Calculated properties

| compound | symmetry | functional | result |
|---|---|---|---|
| Ge3Te4 | R-3m | r2SCAN meta-GGA | cell volume V (hexagonal axes, 21 atoms) 589.3 Å³; volume per atom 28.06 Å³ |
| monoclinic intermetallic SrNdCu4 | C2/m, monoclinic | r2SCAN meta-GGA | cell volume V (24 atoms) 497.5 Å³; volume per atom 20.73 Å³ |